| Crystal | Case | Method | Remark | Vertical level above valence band (charge +1 to 0) [eV] | Vertical level below conduction band (charge +1 to 0) [eV] |
|---|---|---|---|---|---|
| non-crystalline Si33.33O66.67 | Cl_{O}, site-averaged | hybrid DFT (HSE06) | this method missed its lab check; a learned potential made the glass; HSE06 spreads holes too much in silica; only 1 of 6 sites gave a value | 7.32 | 0.17 |